When Ta2Hf3O11 (P21/c) is calculated with HSE06, the volume of the conventional unit cell is 666.2 Å³, the number of formula units Z is 4 and the volume per atom is 10.41 Å³. When SnCd2Pb2Se5 (R-3m) is calculated with HSE06, the unit cell volume (hexagonal axes) is 789.9 Å³ and the number of atoms in the cell is 30. We ran PBE+D3 on cubic lithium bismuthide and found that its cell volume V (16 atoms) is 289.6 Å³. When SnPb3Se4 (C2/m) is calculated with r²SCAN, the cell volume (Z = 2) is 463.2 Å³. When GaIrLi2 (F-43m) is calculated with r²SCAN, the volume of the unit cell is 209.4 Å³ and the number of atoms in the cell is 16. When AgCuSe3 (C2) is calculated with MACE-MPA-0 (machine-learned potential), the conventional cell volume is 447.3 Å³ and the number of formula units Z is 4. When ordered LaZn0.25Cd0.5Hg0.25Si (C2) is calculated with PET-MAD-S 1.6 (machine-learned potential), the cell volume is 585.5 Å³ and the number of atoms in the cell is 24. When CuZnSr2As2 (P-6m2) is calculated with GGA-PBEsol, the conventional cell volume (Z = 1) is 135.0 Å³. When PtZrSi2 (Pmn21) is calculated with GGA-PBE, the cell volume (8 atoms) is 127.8 Å³. When PdLaP (P63/mmc) is calculated with r²SCAN, the volume of the unit cell (Z = 2) is 126.6 Å³. We ran GGA-PBE on AlIn3N4 (Pm-3m) and found that its volume of the unit cell is 96.22 Å³ and its number of formula units Z is 1. When PaCe3Li3Se8 (R-3m) is calculated with r2SCAN+rVV10, the unit cell volume (hexagonal axes) is 1196 Å³ and the number of formula units Z is 3. When ScRhP (Pnma) is calculated with r2SCAN+rVV10, the volume of the unit cell is 179.6 Å³, the number of formula units Z is 4 and the volume per atom is 14.97 Å³. We ran GGA-PBEsol on ScAsS2 (P1) and found that its unit cell volume (8 atoms) is 182.6 Å³. We ran Stillinger-Weber (force field) on Hg2SeTe (P-4m2) and found that its cell volume is 123.4 Å³, its number of formula units Z is 1 and its volume per atom is 30.85 Å³. When Mn2C (Pnnm) is calculated with CHGNet 0.3.0 (machine-learned potential), the unit cell volume (Z = 2) is 59.18 Å³. When TaTiZr2S8 (P-3m1) is calculated with rev-vdW-DF2, the volume of the unit cell is 247.2 Å³ and the number of atoms in the cell is 12. We ran r²SCAN on Ti3HfSb2 (Pmc21) and found that its unit cell volume is 234.0 Å³ and its number of formula units Z is 2. When GaScYN3 (P3m1) is calculated with SevenNet-l3i5 (machine-learned potential), the unit cell volume is 72.38 Å³ and the number of formula units Z is 1. When AlGaP2 (P3m1) is calculated with GGA-PBE, the volume of the unit cell is 84.47 Å³, the number of formula units Z is 1 and the volume per atom is 21.12 Å³. When KHC2O (P1) is calculated with r2SCAN+rVV10, the unit cell volume (Z = 16) is 972.0 Å³. When half-Heusler PtHfGe (F-43m) is calculated with r²SCAN, the cell volume V is 230.3 Å³ and the number of atoms in the cell is 12. When Al5Ni4Ta2Ge (I4/mmm) is calculated with HSE06, the cell volume (Z = 2) is 320.6 Å³. We ran PET-MAD-S 1.6 (machine-learned potential) on Mo10Ta (C2/m) and found that its unit-cell volume (22 atoms) is 350.9 Å³ and its volume per atom is 15.95 Å³.